DFT results

Compound, Symmetry, System, Functional, Remark, Result
baddeleyite (ZrO₂), -, Zr-site Al neighboring Zr-site Al, r2SCAN, -, metastable acceptor ionization energy (-1/0) 1.51 eV; metastable (-2/-1) CTL above the VBM 0.58 eV
monoclinic HfO2, P21/c, Ba on Hf's site next to Mg on Hf's site, r2SCAN, the host may rearrange around Ba_Hf–Mg_Hf(-2), metastable (-2/-1) CTL above the VBM 0.39 eV; metastable (-3/-2) CTL above the VBM 1.71 eV
sinoite (Si₂N₂O), -, Si-site Al neighboring O-site F, r2SCAN, -, metastable acceptor ionization energy (-1/0) 4.85 eV; metastable (-2/-1) CTL above the VBM 3.49 eV
beta-Ga2O3, C2/m, N on O's site next to interstitial H, HSE06, -, metastable (+3/+4) CTL above the VBM 0.60 eV; metastable (+3/+4) CTL below the CBM 3.58 eV; metastable (+1/+2) CTL above the VBM 1.35 eV; metastable (+1/+2) CTL below the CBM 2.84 eV; metastable (0/+1) CTL above the VBM 0.98 eV; metastable donor ionization energy (0/+1) 3.20 eV
cubic GaAs, -, Ga-site B neighboring As-site N, r2SCAN, B_Ga–N_As(-2) has rearranged away from the named sites, metastable (-2/-1) CTL above the VBM 0.30 eV
wurtzite AlN, "P6₃mc, #186", Al-site Mg neighboring H at an interstitial site, HSE06, -, metastable acceptor ionization energy (-1/0) 5.12 eV; metastable (-1/0) CTL below the CBM 0.48 eV; metastable (-2/-1) CTL above the VBM 2.90 eV; metastable (-2/-1) CTL below the CBM 2.69 eV
HfSiO₄, "I4₁/amd, #141", Si-site Al neighboring O-site N, r2SCAN, -, metastable (0/+1) CTL above the VBM 0.69 eV; metastable acceptor ionization energy (-1/0) 1.31 eV
α-Al₂O₃, -, Al-site C neighboring O-site Cl, HSE06, C_Al–Cl_O(-2) can rearrange into a lower defect; C_Al–Cl_O(-2) has rearranged away from the named sites; C_Al–Cl_O can rearrange into a lower defect, metastable (-2/-1) CTL above the VBM 5.19 eV; metastable (-2/-1) CTL below the CBM 2.91 eV
rutile (TiO₂), -, vacancy on the Ti sublattice, r2SCAN, sensitive to the host's soft mode; the host may rearrange around v_Ti(0), metastable acceptor ionization energy (-1/0) 0.64 eV
InGaZnO₄, "P2/m, #10", "O-site N neighboring a vacancy on the Ga sublattice, ordered alloy structure", r2SCAN, the host may rearrange around N_O–v_Ga(+2), metastable (+2/+3) CTL above the VBM -0.31 eV
zinc-blende ZnS, -, S-site Cl neighboring a vacancy on the S sublattice, HSE06, -, metastable (+2/+3) CTL above the VBM 1.49 eV; metastable (+2/+3) CTL below the CBM 1.88 eV; metastable (+1/+2) CTL above the VBM 0.69 eV; metastable (+1/+2) CTL below the CBM 2.68 eV
HfZrO4, Pc, "Ga on Hf's site, an ordered alloy", HSE06, some electrons of Ga_Hf(-3) may be the host's own; the host may rearrange around Ga_Hf(-3), metastable (-3/-2) CTL above the VBM 5.17 eV; metastable (-3/-2) CTL below the CBM 0.41 eV
alpha-quartz SiO₂, -, Si-site Hf neighboring a vacancy on the Si sublattice, HSE06, Hf_Si–v_Si(-4) can rearrange into a lower defect; Hf_Si–v_Si(-4) has rearranged away from the named sites; Hf_Si–v_Si(-4) may not be converged; Hf_Si–v_Si can rearrange into a lower defect, metastable (-4/-3) CTL above the VBM 5.79 eV; metastable (-4/-3) CTL below the CBM 2.00 eV
B4 ZnO, -, Zn-site In neighboring a vacancy on the O sublattice, HSE06, -, metastable (+2/+3) CTL above the VBM 0.89 eV; metastable (+2/+3) CTL below the CBM 1.64 eV; metastable (+1/+2) CTL above the VBM 0.51 eV; metastable (+1/+2) CTL below the CBM 2.02 eV
cubic In₂O₃, -, O-site C neighboring O-site N, r2SCAN, C_O–N_O(+5) may not be converged, metastable (+4/+5) CTL above the VBM 0.62 eV
β-Si₃N₄, -, Si-site Ge neighboring Si-site P, r2SCAN, -, metastable (0/+1) CTL above the VBM 3.89 eV; metastable acceptor ionization energy (-1/0) 2.68 eV; metastable (-2/-1) CTL above the VBM 4.65 eV
wurtzite GaN, P63mc, Sc on Ga's site next to interstitial Ga, HSE06, Sc_Ga–Ga_i(+3) has rearranged away from the named sites, metastable (+2/+3) CTL above the VBM 2.63 eV; metastable (+2/+3) CTL below the CBM 0.56 eV
A-type La₂O₃, -, La-site Al neighboring an O interstitial, HSE06, -, metastable acceptor ionization energy (-1/0) 2.47 eV; metastable (-1/0) CTL below the CBM 2.83 eV; metastable (-2/-1) CTL above the VBM 1.51 eV; metastable (-2/-1) CTL below the CBM 3.80 eV
4H-SiC, "P6₃mc, #186", Si-site Ge neighboring H at an interstitial site, r2SCAN, -, metastable (0/+1) CTL above the VBM 1.91 eV; metastable acceptor ionization energy (-1/0) 0.83 eV
rutile GeO2, P42/mnm, F on O's site next to N on O's site, r2SCAN, F_O–N_O(+6) may not be converged; the host may rearrange around F_O–N_O(+6), metastable (+5/+6) CTL above the VBM -1.01 eV